| crystal | symmetry | functional | ⟨ε_2^inter⟩ (800–2500 nm) |
|---|---|---|---|
| monoclinic mercury iodide (Hg₄I) | C2/m | r²SCAN+rVV10 | 12 |